With r2SCAN meta-GGA, we obtain for NaV$_8$O$_{13}$ (P1) (remark: another spin order may be lower) a magnetic moment of 0.75 μB/formula unit.
Calculations on PtCu8 (P-1) with r2SCAN meta-GGA yield a magnetic moment of 0.00 μB/formula unit.
With r2SCAN meta-GGA, we obtain for ScNi$_3$Cu$_2$ (Cmmm) a magnetic moment of 0.00 μB/formula unit.
With HSE06 hybrid DFT, we obtain for MgCdGeO4 (Pnma) a magnetic moment of 0.00 μB/formula unit.
With r2SCAN+rVV10, we obtain for CdAs$_2$ (Pna2$_1$) a magnetic moment of 0.00 μB/formula unit.
Calculations on WC-type HfS with r2SCAN+rVV10 yield a magnetic moment of 0.00 μB/formula unit.
With DFT (PBEsol), we obtain for Mn$_2$CrIr$_2$CuGa$_2$ (P-4m2) (remark: doubtful; another spin order may be lower) a magnetic moment of 4.75 μB/formula unit.
Calculations on IrPt$_4$Ni$_3$ (I4/mmm) with BEEF-vdW yield a magnetic moment of 2.87 μB/formula unit.
With HSE06 hybrid DFT, we obtain for Cs$_{16}$Pb$_4$Hf$_3$O$_{12}$ (P-43n) a magnetic moment of 0.00 μB/formula unit.
With r2SCAN+rVV10, we obtain for K$_2$Cr$_2$TiSe$_6$ (C2/m) a magnetic moment of 6.00 μB/formula unit.
Calculations on BaSrPd2 (Fm-3m) with r2SCAN meta-GGA yield a magnetic moment of 0.00 μB/formula unit.
Calculations on GaSbO$_3$ (R3m) with r2SCAN+rVV10 yield a magnetic moment of 0.00 μB/formula unit.